Simulation summary

RbAgCrTe3 (space group P21/m, No. 11) / r2SCAN+rVV10 / energy above the ground-state hull 34 meV/atom / cohesive energy per atom 3.10 eV/atom / density of states at the Fermi energy 0.28 per eV per atom / Sommerfeld constant without mass enhancement 3.96 mJ/(mol K²) / D_calc 5.83 g cm⁻³ / formation energy E_f calculated with spin–orbit coupling (SOC) -0.555 eV/atom
Hf3V8In (space group R3m, No. 160) / DFT-r2SCAN / energy above the ground-state hull 52 meV/atom / cohesive energy per atom 4.91 eV/atom / density of states at the Fermi energy 0.93 per eV per atom / Sommerfeld constant without mass enhancement 26.4 mJ/(mol K²) / D_calc 8.81 g cm⁻³ / formation energy E_f calculated with spin–orbit coupling (SOC) -0.013 eV/atom
CrFe7Al4 (space group P-3m1, No. 164) / DFT-r2SCAN / energy above the ground-state hull 87 meV/atom / cohesive energy per atom 4.34 eV/atom / density of states at the Fermi energy 0.50 per eV per atom / Sommerfeld constant without mass enhancement 14.0 mJ/(mol K²) / D_calc 6.21 g cm⁻³
ScRu2IrC (space group P4/mmm, No. 123) / DFT-r2SCAN / energy above the ground-state hull 68 meV/atom / cohesive energy per atom 6.65 eV/atom / density of states at the Fermi energy 0.29 per eV per atom / Sommerfeld constant without mass enhancement 3.40 mJ/(mol K²) / D_calc 11.16 g cm⁻³ / formation energy E_f calculated with spin–orbit coupling (SOC) -0.369 eV/atom
Ti3Ta3N (space group Fd-3m, No. 227) / DFT-r2SCAN / energy above the ground-state hull 321 meV/atom / cohesive energy per atom 6.41 eV/atom / density of states at the Fermi energy 0.95 per eV per atom / Sommerfeld constant without mass enhancement 15.75 mJ/(mol K²) / D_calc 10.62 g cm⁻³ / formation energy E_f calculated with spin–orbit coupling (SOC) -0.309 eV/atom
V2FePd6 (space group Fmmm) / DFT-r2SCAN / energy above the ground-state hull 1 meV/atom / cohesive energy per atom 4.56 eV/atom / density of states at the Fermi energy 0.55 per eV per atom / Sommerfeld constant without mass enhancement 11.61 mJ/(mol K²) / D_calc 10.2 g cm⁻³
NbMoGa (space group I4mm, No. 107) / DFT-r2SCAN / energy above the ground-state hull 115 meV/atom / cohesive energy per atom 5.18 eV/atom / density of states at the Fermi energy 0.36 per eV per atom / Sommerfeld constant without mass enhancement 2.55 mJ/(mol K²) / D_calc 8.82 g cm⁻³
Hf6FeZn5 (space group Immm, No. 71) / DFT-r2SCAN / energy above the ground-state hull 31 meV/atom / cohesive energy per atom 4.39 eV/atom / density of states at the Fermi energy 0.51 per eV per atom / Sommerfeld constant without mass enhancement 14.3 mJ/(mol K²) / D_calc 11.55 g cm⁻³ / formation energy E_f calculated with spin–orbit coupling (SOC) -0.213 eV/atom